Simulation summary

formula; space group; case; observed; method; result
tetragonal Cs3SiB11H2; I4mm; -; -; r²SCAN+rVV10; "density 3.76 g/cm³; energy above competing phases 24 meV/atom; cohesive energy 4.95 eV/atom"
hexagonal tin(II) selenide; P6_3/mmc; -; SnSe (Pnma): density 6.179 g/cm³ (273 K), cohesive energy 619 kJ/mol, or 3.21 eV per atom (heats of formation); r²SCAN+rVV10; "density 6.05 g/cm³; energy above competing phases 117 meV/atom; cohesive energy 3.45 eV/atom; states at Fermi level 0.17 per eV per atom"
MnTaNb2S6; Cmc21; -; -; r²SCAN+rVV10; "density 5.24 g/cm³; energy above competing phases 80 meV/atom; cohesive energy 5.63 eV/atom; states at Fermi level 0.35 per eV per atom"
monoclinic AuCdCF6; P2_1; no spin; -; r²SCAN+rVV10; "density 5.92 g/cm³; cohesive energy 3.88 eV/atom; states at Fermi level 0.039 per eV per atom"